First-principles data

crystal	symmetry	functional	theoretical smallest direct band-gap energy E_g,dir [eV]	theoretical band gap with SOC [eV]	theoretical lowest direct bandgap including spin-orbit interaction [eV]
triclinic Se₂Te	P1	DFT-HSE06	1.74	1.46	1.62